First-principles data

formula; symmetry; system; theory; remark; result; experiment
rhombohedral In2O3; -; wavelength: 320; HSE06 with independent particles; -; "HSE06 absorption coefficient at 320 nm 7.70 per μm; ion-clamped IPA dielectric constant computed on HSE06 bands 3.85; Abbe number from the HSE06 band structure 22.2"; In2O3 (Ia-3): electronic permittivity = 4.5
Ta2Si on Si(001); -; -; r2SCAN with HSE06 band edges; this method failed its lab check; "n-type SBH 0.32 eV; p-type SBH 0.80 eV"; -
tetragonal SrIr4Si3; P4/mmm; -; DFT-r2SCAN; -; "mean atoms-in-molecules (AIM) charge on Sr 1.37 e; mean atoms-in-molecules (AIM) charge on Ir -1.26 e; mean atoms-in-molecules (AIM) charge on Si 1.22 e"; -
trigonal Bi4SnS7; P-3m1; -; r2SCAN+rVV10; -; bulk modulus of elasticity 33.5 GPa; -
Hg3ZnSe4; R3m; +2% biaxial strain in the (11-20) plane; Stillinger-Weber (force field); -; minimum optical phonon frequency ω_min at the Γ point (imaginary modes negative) 30.90 cm^-1; -
C4H14F6N2O6P2U2; P21/c; -; r2SCAN+rVV10 shifted to the HSE06 gap; -; "optical absorption edge at 1 μm⁻¹ (direct transitions only) 3.49 eV; calculated absorption onset energy minus bandgap 0.12 eV; optical absorption edge at 10 μm⁻¹ (direct transitions only) 6.85 eV; direct-transition absorption coefficient α(589 nm) 0.00 per μm; maximum theoretical PV efficiency for a 0.5-micrometer-thick absorber (direct absorption only) 1.0 %"; -
Pb(111) coating on polar orthorhombic hafnia-structured HfO2(100); -; -; r2SCAN+rVV10; -; equilibrium interface separation d_eq 2.72 Å; -
In(001) (I4/mmm) on top of Ag2ZnSiS4(010) (Pc); -; -; r2SCAN+rVV10; -; "minimum interfacial distance 2.70 Å; interface dipole barrier -0.809 eV"; -
monoclinic Nb5Ta; C2/m; -; DFT-r2SCAN; -; N(E) within ~0.2 eV of E_F 1.416 states/eV per atom; -
monoclinic Cu2IrO4; P2/m; -; DFT-r2SCAN; -; magnetic moment per atom 0.14 μB per atom; -
monoclinic La3Sc2Se7; C2/m; -; r2SCAN+rVV10; -; worst-axis ρ_0λ 472 ×10⁻¹⁶ Ω m²; -
CdTe(110) (F-43m)/V2O5(001) (P2_1/m) heterostructure; -; -; r2SCAN+rVV10 with HSE06 band edges; -; "valence-band offset (CdTe minus V2O5) 2.44 eV; conduction-band offset (CdTe minus V2O5) 0.90 eV"; -